Simulation summary

| compound | space group | functional | bulk modulus in HSE06 [GPa] | shear modulus in HSE06 [GPa] | Young's modulus in HSE06 [GPa] |
|---|---|---|---|---|---|
| ilmenite NaBiO₃ | R3̄, no. 148 | HSE06 | 67 | 30 | 78 |